Compound	Symmetry	Method	Remark	Result
tetragonal GaO2SeY	P4mm	SevenNet-0 (machine-learned potential)	-	conventional cell volume 85.83 Å³; number of formula units Z 1; volume per atom 17.17 Å³
tetragonal Cl4O2Rb2Ru	I4/mmm	DFT (PBEsol)	-	conventional cell volume (Z = 2) 457.4 Å³
cubic AuSn2	Fm-3m	WC	-	conventional cell volume 300.4 Å³; number of atoms in the cell 12; volume per atom 25.03 Å³
B2 ZnY	Pm-3m	r2SCAN meta-GGA	-	conventional cell volume 45.37 Å³; number of atoms in the cell 2
tetragonal Ag2CdS4Sn	I-42m	HSE06 hybrid DFT	-	conventional cell volume (Z = 2) 396.9 Å³
monoclinic CuNb2Si2	C2/m	r2SCAN meta-GGA	-	conventional cell volume (Z = 4) 290.0 Å³; volume per atom 14.50 Å³
orthorhombic Ca2O4Zr	Pbam	r²SCAN+rVV10	-	conventional cell volume 183.3 Å³; number of atoms in the cell 14
tetragonal CHfNZr	P4/mmm	MS2	-	conventional cell volume 48.53 Å³; number of formula units Z 1; volume per atom 12.13 Å³
monoclinic C2H3N	P2_1/c	PET-OMAD-S+D3(BJ) (machine-learned potential)	-	conventional cell volume 225.1 Å³; number of atoms in the cell 24
tetragonal Hf2Mg	I4/mmm	r2SCAN meta-GGA	-	conventional cell volume (Z = 2) 136.0 Å³
orthorhombic AlGa3In2Sb6	Pmm2	PET-MAD-S 1.6 (machine-learned potential)	-	conventional cell volume 371.8 Å³; number of formula units Z 1
monoclinic Cd3S3SeZn	Cm	SevenNet-l3i5+D3(BJ) (machine-learned potential)	-	conventional cell volume 393.1 Å³; number of formula units Z 2; volume per atom 24.57 Å³
cubic AuFr2I6Mo	Fm-3m	r2SCAN meta-GGA	-	conventional cell volume 1611 Å³; number of formula units Z 4
monoclinic Ba2Fe8Ni3O22Sb2	C2/m	r²SCAN+U	-	conventional cell volume 868.0 Å³; number of atoms in the cell 74
tetragonal NiPdTi2	P4mm	HSE06 hybrid DFT	-	conventional cell volume (Z = 1) 58.03 Å³; volume per atom 14.51 Å³
wurtzite HgTe	-	Stillinger-Weber (force field)	-	conventional cell volume 134.8 Å³; number of atoms in the cell 4
orthorhombic CuNaO2	Cmcm	r²SCAN+U	-	conventional cell volume 182.4 Å³; number of atoms in the cell 16; volume per atom 11.40 Å³
hexagonal CoHf3Nb3Sb2	P-62m	r²SCAN+rVV10	-	conventional cell volume 170.9 Å³; number of atoms in the cell 9
rhombohedral Ni2Pt5RhRu2	R-3m	DFT (PBEsol)	-	conventional cell volume (hexagonal axes, 30 atoms) 417.7 Å³; volume per atom 13.92 Å³
trigonal Se4Sn3Te2	P-3m1	DFT-LDA	doubtful: it relaxed to a cell whose proportions differ from the given one's by over 8%	conventional cell volume (Z = 1) 231.9 Å³
TiW2CN2	P3m1	r2SCAN meta-GGA	-	conventional cell volume 60.99 Å³; number of formula units Z 1
zinc-blende CdSe	-	HSE06+D3	-	conventional cell volume (8 atoms) 221.7 Å³; volume per atom 27.71 Å³
tetragonal Ge3Ni12Pt	P4/mmm	r2SCAN meta-GGA	-	conventional cell volume 180.2 Å³; number of formula units Z 1
Al3GaP3As	Pmm2	DFT (PBEsol)	-	conventional cell volume (8 atoms) 167.6 Å³
tetragonal CuMnP	P4/nmm	r²SCAN+rVV10	-	conventional cell volume (6 atoms) 86.28 Å³
trigonal AgIn2NiPd	P3m1	HSE06 hybrid DFT	-	conventional cell volume 91.09 Å³; number of atoms in the cell 5
cubic FeNbO6Sr2	Fm-3m	r2SCAN meta-GGA	-	conventional cell volume (40 atoms) 503.4 Å³; volume per atom 12.58 Å³
tetragonal Ba2BiCaN	P4/mmm	DFT-LDA	-	conventional cell volume 145.2 Å³; number of formula units Z 1
rhombohedral Al2AsIn3P4	R3m	SevenNet-0 (machine-learned potential)	-	conventional cell volume (hexagonal axes) 739.8 Å³; number of formula units Z 3
Y5Cu2Zn	I4/mcm	r2SCAN meta-GGA	-	conventional cell volume (Z = 4) 784.3 Å³; volume per atom 24.51 Å³
hexagonal Al3CuGe2Zr3	P-62m	DFT (PBEsol)	-	conventional cell volume 150.6 Å³; number of formula units Z 1
cubic Cd3HgTe4	P-43m	DFT-LDA	-	conventional cell volume 266.0 Å³; number of formula units Z 1; volume per atom 33.25 Å³